Calculated properties

4H-silver [P6_3/mmc]
functional: EAM (force field)
cell volume: 68.21 Å³
number of atoms in the cell: 4

WO2 [P21/c]
functional: r2SCAN+U
cell volume (Z = 4): 143.8 Å³

rhodium diarsenide (RhAs2) [Pa-3]
functional: r²SCAN
cell volume (Z = 4): 211.2 Å³
volume per atom: 17.60 Å³

Cr3VZr2Nb6 [Cmmm]
functional: r²SCAN
cell volume: 401.7 Å³
number of formula units Z: 2
volume per atom: 16.74 Å³

Cs2RbBiCl6 [R-3]
functional: r2SCAN+rVV10
cell volume (hexagonal axes): 1088 Å³
number of atoms in the cell: 30

C49 hafnium digermanide
functional: CHGNet 0.3.0 (machine-learned potential)
cell volume: 218.4 Å³
number of formula units Z: 4

Ni2PtSc3 [P4/mmm]
functional: r²SCAN
cell volume: 97.92 Å³
number of atoms in the cell: 6

indium vanadate (InVO4) [I4_1/a]
functional: MACE-MPA-0 (machine-learned potential)
cell volume (Z = 4): 274.9 Å³
volume per atom: 11.46 Å³

La3Si6N11 [P4bm]
functional: r2SCAN+rVV10
cell volume: 500.8 Å³
number of formula units Z: 2
volume per atom: 12.52 Å³

CFC-12 (CCl2F2) [Fdd2]
functional: r2SCAN+D4
cell volume: 782.8 Å³
number of formula units Z: 8

FeWP [P-62m]
functional: r²SCAN
cell volume (9 atoms): 109.1 Å³

ZnSb2 [Pna2_1]
functional: AM05
cell volume (12 atoms): 370.6 Å³

Ta3VO10 [Pm]
functional: WC
cell volume (14 atoms): 184.2 Å³

Na4HgBi2 [R-3m]
functional: PBE
cell volume (hexagonal axes, 21 atoms): 775.1 Å³

VZrSb [I4/mmm]
functional: MS0
cell volume (Z = 4): 231.3 Å³

In2AgCa3 [P4/mmm]
functional: HISS
cell volume: 168.5 Å³
number of formula units Z: 1